Q: What does PBEsol+DMFT give for tetragonal Ni₂InSn (space group P4/mmm)?
A: The largest screened d-shell local moment in the paramagnetic phase is 0.021 μB, the max. instantaneous d moment is 0.919 μB and the quasi-particle mass in units of the bare band mass is 1.181.

Task: estimate the PBEsol+DMFT result for Ni substituting for Pt in VPt2Pd6 (space group Fmmm) (1 in 6).
Answer: largest screened d-shell local moment in the paramagnetic phase 0.632 μB and max. instantaneous d moment 1.938 μB

Task: estimate the PBEsol+DMFT result for tetragonal CoAu₇Si₂ (space group I4/mmm).
Answer: largest screened d-shell local moment in the paramagnetic phase 1.927 μB and max. instantaneous d moment 1.988 μB

Q: What does PBEsol+DMFT give for Cu2Sb-type manganese aluminum germanide (space group P4/nmm) ([001] axis strained uniaxially by +1%)?
A: The largest screened d-shell local moment in the paramagnetic phase is 2.159 μB and the max. instantaneous d moment is 2.719 μB.

Q: What does PBEsol+DMFT give for monoclinic HfZr₂MoN₄ (space group P2/m)?
A: The largest screened d-shell local moment in the paramagnetic phase is 0.166 μB, the max. instantaneous d moment is 1.630 μB and the quasi-particle mass in units of the bare band mass is 1.116.

Task: estimate the PBEsol+DMFT result for cubic Nb₃W₅ (space group Im-3m).
Answer: largest screened d-shell local moment in the paramagnetic phase 0.033 μB, max. instantaneous d moment 1.699 μB and quasi-particle mass in units of the bare band mass 1.024

Task: estimate the PBEsol+DMFT result for a (110)-oriented orthorhombic CoPt₂Ni surface (space group Pmm2) (film 4.3 angstroms in thickness).
Answer: largest screened d-shell local moment in the paramagnetic phase 1.685 μB, max. instantaneous d moment 1.971 μB and quasi-particle mass in units of the bare band mass 3.124

Q: What does PBEsol+DMFT give for monoclinic ZrTiVS₆ (space group Cm)?
A: The largest screened d-shell local moment in the paramagnetic phase is 0.950 μB, the max. instantaneous d moment is 1.885 μB and the quasi-particle mass in units of the bare band mass is 1.798.

Q: What does PBEsol+DMFT give for Li2CoSnS4 (space group I-42m)?
A: The largest screened d-shell local moment in the paramagnetic phase is 2.807 μB and the max. instantaneous d moment is 2.853 μB.

Q: What does PBEsol+DMFT give for orthorhombic FeRhCu₄ (space group Amm2)?
A: The largest screened d-shell local moment in the paramagnetic phase is 2.533 μB and the max. instantaneous d moment is 2.720 μB.

Task: estimate the PBEsol+DMFT result for the (010) surface of TiAl5 (space group C2/m) (8.5 Å film).
Answer: largest screened d-shell local moment in the paramagnetic phase 0.220 μB, max. instantaneous d moment 1.688 μB and quasi-particle mass in units of the bare band mass 1.133

Task: estimate the PBEsol+DMFT result for a neutral vacant N site (next to 4 Ti and 2 Zr) in tetragonal CrTi₂ZrN₄ (space group P4/mmm) (32-atom supercell).
Answer: largest screened d-shell local moment in the paramagnetic phase 3.026 μB and max. instantaneous d moment 3.317 μB

Q: What does PBEsol+DMFT give for Rh4InAl3 (space group P4/mmm)?
A: The largest screened d-shell local moment in the paramagnetic phase is 0.057 μB, the max. instantaneous d moment is 1.127 μB and the quasi-particle mass in units of the bare band mass is 1.089.

Task: estimate the PBEsol+DMFT result for Ta2FeIr3 (space group Cmmm) (on the lattice of V2FeIr3).
Answer: largest screened d-shell local moment in the paramagnetic phase 0.381 μB, max. instantaneous d moment 1.788 μB and quasi-particle mass in units of the bare band mass 1.285

Task: estimate the PBEsol+DMFT result for Fe3Co3Pt2 (space group Fmmm) (-2.25% biaxial strain in the (010) plane, other dimensions held).
Answer: largest screened d-shell local moment in the paramagnetic phase 2.026 μB and max. instantaneous d moment 2.500 μB

Task: estimate the PBEsol+DMFT result for tetragonal Fe₉Co₂Ni (space group P4/mmm).
Answer: largest screened d-shell local moment in the paramagnetic phase 2.181 μB and max. instantaneous d moment 2.550 μB

Task: estimate the PBEsol+DMFT result for Ti2HfVN4 (space group R3m) (-3% biaxial strain in the (0001) plane).
Answer: largest screened d-shell local moment in the paramagnetic phase 1.088 μB, max. instantaneous d moment 2.058 μB and quasi-particle mass in units of the bare band mass 1.871

Task: estimate the PBEsol+DMFT result for YCo2P2 (space group I4/mmm) (-2.4% biaxial strain in the (100) plane, other dimensions held).
Answer: largest screened d-shell local moment in the paramagnetic phase 0.337 μB, max. instantaneous d moment 1.367 μB and quasi-particle mass in units of the bare band mass 1.607

Q: What does PBEsol+DMFT give for a (11-20)-oriented trigonal MoCoNi surface (space group P3m1) (film 3.9 angstroms in thickness)?
A: The largest screened d-shell local moment in the paramagnetic phase is 0.851 μB, the max. instantaneous d moment is 1.823 μB and the quasi-particle mass in units of the bare band mass is 2.083.

Task: estimate the PBEsol+DMFT result for rhombohedral FeCl₂F₆ (space group R-3).
Answer: largest screened d-shell local moment in the paramagnetic phase 2.954 μB and max. instantaneous d moment 3.165 μB

Task: estimate the PBEsol+DMFT result for rhombohedral Hf₃MoN₃ (space group R3m) (at p = 6 GPa).
Answer: largest screened d-shell local moment in the paramagnetic phase 0.267 μB, max. instantaneous d moment 1.724 μB and quasi-particle mass in units of the bare band mass 1.114

Q: What does PBEsol+DMFT give for tetragonal MnMo₇ (space group P4/mmm) (+1.6% (100) biaxial strain)?
A: The largest screened d-shell local moment in the paramagnetic phase is 1.693 μB, the max. instantaneous d moment is 2.576 μB and the quasi-particle mass in units of the bare band mass is 1.997.

Task: estimate the PBEsol+DMFT result for rhombohedral Ta₂W₄Mo (space group R-3m).
Answer: largest screened d-shell local moment in the paramagnetic phase 0.000 μB, max. instantaneous d moment 1.705 μB and quasi-particle mass in units of the bare band mass 1.011

Q: What does PBEsol+DMFT give for rhombohedral Zr₂FeZn₃ (space group R-3m)?
A: The largest screened d-shell local moment in the paramagnetic phase is 0.827 μB, the max. instantaneous d moment is 1.979 μB and the quasi-particle mass in units of the bare band mass is 1.353.

Task: estimate the PBEsol+DMFT result for Ni3Co (space group P63/mmc) (+1.2% biaxial strain in the (0001) plane).
Answer: largest screened d-shell local moment in the paramagnetic phase 1.257 μB, max. instantaneous d moment 1.746 μB and quasi-particle mass in units of the bare band mass 2.540

Q: What does PBEsol+DMFT give for orthorhombic CoAg₂Ni₆Cu₆ (space group Fmm2)?
A: The largest screened d-shell local moment in the paramagnetic phase is 1.563 μB and the max. instantaneous d moment is 1.820 μB.

Task: estimate the PBEsol+DMFT result for Mn4AlIn3 (space group I4/mmm).
Answer: largest screened d-shell local moment in the paramagnetic phase 3.374 μB and max. instantaneous d moment 3.548 μB

Task: estimate the PBEsol+DMFT result for ilmenite-type sodium niobium oxide.
Answer: largest screened d-shell local moment in the paramagnetic phase 0.000 μB and max. instantaneous d moment 1.362 μB

Task: estimate the PBEsol+DMFT result for hexagonal V₂CO (space group P6₃/mmc).
Answer: largest screened d-shell local moment in the paramagnetic phase 0.213 μB, max. instantaneous d moment 1.767 μB and quasi-particle mass in units of the bare band mass 1.337

Q: What does PBEsol+DMFT give for a (110)-oriented tetragonal FeZn₂ surface (space group I4/mmm) (film 5.5 angstroms in thickness)?
A: The largest screened d-shell local moment in the paramagnetic phase is 2.232 μB and the max. instantaneous d moment is 2.492 μB.

Task: estimate the PBEsol+DMFT result for hexagonal Sc₃RuIr₂Al₃ (space group P-62m) ([0001] axis strained uniaxially by -3.6%).
Answer: largest screened d-shell local moment in the paramagnetic phase 0.090 μB, max. instantaneous d moment 1.407 μB and quasi-particle mass in units of the bare band mass 1.018

Q: What does PBEsol+DMFT give for Ti2ZnPb (space group P4/mmm)?
A: The largest screened d-shell local moment in the paramagnetic phase is 0.363 μB, the max. instantaneous d moment is 1.715 μB and the quasi-particle mass in units of the bare band mass is 1.389.